Simulation summary

1. NbCrGe (P-62m): r2SCAN absolute value of eQV_zz/h at the chromium nucleus 2.61 MHz, highest ν_NQR(Cr) 1.34 MHz
2. T-YTaO4 (#88), O vacancy (V_O): r2SCAN with HSE06 band edges (remark: further charges may be stable) emission linewidth at 300 K for hole capture by the +1 charge state 0.70 eV
3. Ta2ZrSi3C6 (#156): MACE-MPA-0 (machine-learned potential) (remark: doubtful: the cell is unstable against strain in DFT) Hill-averaged shear modulus G_H 44.31 GPa, modulus of elasticity (Hill average) 122.1 GPa, elastic constant C11 268.6 GPa, elastic constant C12 111.1 GPa, elastic constant C13 108.7 GPa, elastic constant C33 311.5 GPa
4. Ba2Pd6BSb (#166): r2SCAN bulk elastic modulus 88 GPa
5. In2Ge2O7 (Fd-3m), interstitial Ge: r2SCAN with HSE06 band edges (remark: further charges may be stable) (4+/2+) thermodynamic transition level above the valence band edge 2.21 eV, (4+/2+) thermodynamic transition level below the conduction band edge 0.88 eV, (2+/+) thermodynamic transition level above the valence band edge 3.06 eV, (2+/+) thermodynamic transition level below the conduction band edge 0.03 eV, (+/0) thermodynamic transition level above the valence band edge 3.08 eV, (+/0) thermodynamic transition level below the conduction band edge 0.01 eV
6. PdPtF6 (R-3): r2SCAN phonon contribution to the Helmholtz free energy (T = 50 K) 54 meV/atom, phonon contribution to the Helmholtz free energy (T = 100 K) 52 meV/atom, phonon contribution to the Helmholtz free energy (T = 200 K) 39 meV/atom, phonon contribution to the Helmholtz free energy (T = 298 K) 18 meV/atom, phonon contribution to the Helmholtz free energy (T = 600 K) -85 meV/atom, phonon contribution to the Helmholtz free energy (T = 1000 K) -279 meV/atom
7. film of Ca on ZnTe (110): r2SCAN with HSE06 band edges (remark: this method failed a lab check: a barrier's change between two contacts on one III–V crystal; this method failed a lab check: a barrier's change between two nitrides or other such compounds on Si or Ge) barrier height Φ_Bn 0.180 eV, barrier height Φ_Bp 1.78 eV
8. Y6AlSn (#123): r2SCAN ρ 5.077 g cm⁻³, ⟨d_NN⟩ 3.378 Å, unit cell dimension a 4.805 Å, lattice constant c 9.620 Å, mean Y-site bond distance (CN = 12) 3.399 Å